{"compound": "YNi4Ga", "space_group": "Cmmm", "method": "r2SCAN", "interband ε2 (0.5 eV)": 95, "interband ε2 (0.75 eV)": 61, "interband ε2 (1 eV)": 44, "interband ε2 (1.25 eV)": 32, "interband ε2 (1.5 eV)": 25, "interband ε2 (2 eV)": 19}